Calculated properties

## Co2CaTlBr8 (P-1)
r2SCAN+U+rVV10 results
energy above the convex hull: 117 meV atom⁻¹
theoretical density: 4.51 g/cm³
formation energy per atom including spin-orbit coupling: -0.961 eV/atom

## AuBiO2 (C2/m)
DFT-r2SCAN results
energy above the convex hull: 89 meV atom⁻¹
energy of cohesion: 3.62 eV/atom
theoretical density: 10.02 g/cm³
formation energy per atom including spin-orbit coupling: -0.656 eV/atom

## Rb2GeOSeS (C2/m)
r2SCAN+rVV10 results
energy above the convex hull: 27 meV atom⁻¹
energy of cohesion: 3.77 eV/atom
theoretical density: 3.64 g/cm³

## LiUO2(BO3) (P21/c)
DFT-r2SCAN results
energy above the convex hull: 0.0 meV atom⁻¹
energy of cohesion: 6.35 eV/atom
theoretical density: 5.52 g/cm³
formation energy per atom including spin-orbit coupling: -2.940 eV/atom

## KLiMn2F6 (R3)
r2SCAN+U results
energy above the convex hull: 60 meV atom⁻¹
theoretical density: 3.38 g/cm³

## LiTaO3 (Pnma)
DFT-r2SCAN results
energy above the convex hull: 111 meV atom⁻¹
energy of cohesion: 6.45 eV/atom
theoretical density: 7.72 g/cm³
formation energy per atom including spin-orbit coupling: -2.831 eV/atom
measured: LiTaO3 (3m, R3c): density 7.45 g/cm³ (single crystal); LiTaO3 (hexagonal, R3c): formation enthalpy -1419.2 kJ/mol, or -2.9418 eV/atom (298 K)

## ClO2 (Pbca)
r2SCAN+rVV10 results
energy above the convex hull: 196 meV atom⁻¹
energy of cohesion: 2.25 eV/atom
theoretical density: 2.47 g/cm³

## C20H38N2O8 (P-1)
r2SCAN+rVV10 results
energy above the convex hull: 183 meV atom⁻¹
energy of cohesion: 4.36 eV/atom
theoretical density: 1.38 g/cm³